Nb₃ICl₇ in P3m1
functional: r2SCAN+rVV10 shifted to the HSE06 gap
ordinary refractive index at 589 nm: 2.27
refractive index n in the crystallographic c direction at λ = 589 nm: 2.17